Calculated properties

Ba7Sn(BO3)6 in R-3 by r2SCAN => static dielectric constant 11.5
Ag₂CsPS₄ in I4̄2m, #121 by PBEsol => static dielectric constant 9.7
BInS₂ in R3̄m, #166 by r2SCAN => static dielectric constant 25.9
SrCu2SiS4 in I-42m by r2SCAN+D3(BJ)-ATM => static dielectric constant 9.9
Cr₂O₄Zn in Fd3̄m, #227 by PBE0 => static dielectric constant 9.2
Al₄O₇V in Cmcm, #63 by r2SCAN+U and HSE06 => static dielectric constant 6.4
BaO₁₁V₆ in Cmcm, #63 by r2SCAN+U and HSE06 => static dielectric constant 21.0
SbO(PO4) in C2/c by r2SCAN => static dielectric constant 7.1